First-principles data

* calcium zinc antimonide (CaZnSb2) in Pnma: r2SCAN+rVV10 abs(CQ) for Zn 3.82 MHz, Zn NQR frequency ν_NQR (highest line) 1.14 MHz
* Ca3La2N4 in C2/c: r2SCAN heat of formation -1.15 eV per atom
* calcium gallium germanide (CaGaGe) in P6_3/mmc: r2SCAN Fermi-level density of states 0.24 per eV per atom
* ordered ZrTe0.5Se1.5 in C2/m: r2SCAN+rVV10 elastic tensor component C44 35.7 GPa, elastic tensor component C55 24.4 GPa, elastic tensor component C66 14.9 GPa, elastic tensor component C15 -7.1 GPa, elastic tensor component C25 -4.3 GPa, elastic tensor component C35 -24.9 GPa
* lanthanum niobium silicide (LaNbSi3) in P6_3/mmc: r2SCAN (remark: metallic, and in good metals electrons carry most of the heat) electronic thermal conductivity LσT at 300 K (Wiedemann–Franz) 13 W/(m·K), Pugh's ductility index (B/G) 1.51, longitudinal wave speed cL 6.50 km/s, transverse acoustic velocity 3.86 km/s, vm 4.27 km/s, ΘD 472 K, minimum phonon thermal conductivity 1.1 W/(m·K)
* cobalt aluminide on top of β-Ga2O3(100): r2SCAN γ_int -1.40 J/m²
* Ba2Sr in Cm: r2SCAN Fermi-level density of states 0.42 per eV per atom
* strontium lanthanum iridium phosphide (SrLaIr2P2) in P-3m1: HSE06 wavenumber of the lowest-lying optical phonon at the Brillouin zone centre (negative if imaginary) 56.83 cm^-1
* ruthenium vanadium oxide (RuVO4) in I4_1md: a test of r2SCAN+U's magnetic order (no splitting calculated) (remark: not an altermagnet) HSE06 mean altermagnetic band splitting 0.000 eV
* Nd3NiAlS7 in P63: r2SCAN and HSE06 maximum thickness-shear-mode (TSM) coupling coefficient k² 7.8 %, maximum e31,f 0.72 C/m2, maximum piezoelectric energy-harvesting figure of merit (FOM) 3.6 GPa
* scandium gallium oxide (ScGaO3) in C2/m: r2SCAN cell volume per atom 11.8 Å3/atom
* ordered HfSe1.5Te0.5 in P3m1, -2.25% strain applied along the [1-100] axis: r2SCAN+D3(BJ) wavenumber of the lowest-lying optical phonon at the Brillouin zone centre (negative if imaginary) 19.77 cm^-1
* melt-quenched amorphous Al20.6Si16.2O63.2: r2SCAN+rVV10 (remark: a learned potential made the glass) ⟨Z*⟩ of Al 2.74 e, ⟨Z*⟩ of O -1.71 e, ⟨Z*⟩ of Si 3.20 e
* actinium osmium oxide (Ac6OsO12) in R-3: r2SCAN magnetisation μ0M 0.070 T
* lanthanum nickel indium arsenide (La2Ni4InAs3) in P-4m2: r2SCAN volume-specific absorption cross-section σ_abs/V of a small sphere in H₂O (400–700 nm) 17 μm²/μm³, volume-specific absorption cross-section σ_abs/V of a small sphere in H₂O (700–1350 nm) 8.4 μm²/μm³
* PbSe2 in C2/m: HSE06 theoretical minimum direct energy gap 1.12 eV, theoretical Eg (with SOC) 0.88 eV, theoretical smallest direct gap including spin–orbit coupling (SOC) 0.91 eV
* Sc3TiSn2N2 in P3m1, -0.8% biaxial strain in the (0001) plane: SevenNet-l3i5 (machine-learned potential) cell volume per atom 16.5 Å3/atom
* BaTe2F10 in C2/c, holes: HSE06 with spin–orbit coupling Seebeck coefficient α for a doping density of 1e+18/cm³ at 300 K 726 μV K⁻¹, Seebeck coefficient α for a doping density of 1e+19/cm³ at 300 K 528 μV K⁻¹, Seebeck coefficient α for a doping density of 1e+20/cm³ at 300 K 332 μV K⁻¹, Seebeck coefficient α for a doping density of 1e+21/cm³ at 300 K 153 μV K⁻¹
* Mn2RhIr6 in C2/m: r2SCAN density of states at the Fermi level with spin-orbit coupling 0.88 per eV per atom, cohesive energy with SOC 5.77 eV per atom
* yttrium iridium oxide (Y2IrO6) in P2_1/c, temperature: 600 K: r2SCAN grain-interior phonon thermal conductivity parallel to a at 100 nm grain size 1.8 W/(m·K), lattice thermal conductivity along the b axis within a single 100 nm grain 2.0 W/(m·K), phonon thermal conductivity in the c direction inside one 100 nm grain 1.3 W/(m·K)
* palladium iridium germanide (Pd3IrGe4) in C2/m: HSE06 heat of formation -0.42 eV per atom
* B-type dysprosium(III) oxide, temperature: 300 K: r2SCAN wavenumber below which modes carry 50% of the heat in a polycrystal with 100 nm grains 80 cm^-1, wavenumber below which modes carry 90% of the heat in a polycrystal with 100 nm grains 211 cm^-1
* ZrSnSeS3 in Pmn2_1: r2SCAN+rVV10 hole DOS mass mdh 2.7 mₑ, NV (300 K) 1.1e+20 cm⁻³, energy spacing of the two uppermost valence bands 0.04 eV
* dinickel silicide on top of silicon(001), with interfacial Ti: r2SCAN γ_int 0.75 J/m²
* lanthanum platinum telluride (La5PtTe4) in I4/mmm: r2SCAN+rVV10 Im ε_inter at ħω = 0.5 eV 67, Im ε_inter at ħω = 0.75 eV 22, Im ε_inter at ħω = 1 eV 9.9, Im ε_inter at ħω = 1.25 eV 7.8, Im ε_inter at ħω = 1.5 eV 4.8, Im ε_inter at ħω = 2 eV 3.8
* Sc8NiZn2 in C2/m: r2SCAN elastic tensor component C44 50.6 GPa, elastic tensor component C55 16.3 GPa, elastic tensor component C66 47.0 GPa, elastic tensor component C15 -3.3 GPa, elastic tensor component C25 4.1 GPa, elastic tensor component C35 -5.5 GPa
* barium lanthanum fluoride (Ba2LaF8) in I4/mmm: r2SCAN heat of formation -3.88 eV per atom
* hafnium gallium carbide (Hf5Ga2C3) in P-1: SOGGA electronic density of states near the Fermi level (within about 0.4 eV) 0.273 states/eV per atom
* YSiBO5 in P31, at 600 K: r2SCAN frequency below which phonons contribute 50% of κL 86 cm^-1, frequency below which phonons contribute 90% of κL 579 cm^-1
* copper tungsten telluride (Cu2WTe4) in I-42m: r2SCAN and r2SCAN+rVV10 maximum Pockels coefficient r_max 4.66 pm/V, max. electro-optic FOM (n³r) 157 pm/V, largest n³r divided by the dielectric constant along the field 14.3 pm/V
* titanium tantalum silicide (TiTa2Si6) in C222: PBEsol+DMFT theoretical Eg 0.00 eV
* La(OH)Br2 in P2_1/m: r2SCAN+rVV10 E_hull 31 meV per atom, energy of cohesion 4.72 eV per atom, volumetric mass density 5.08 g/cc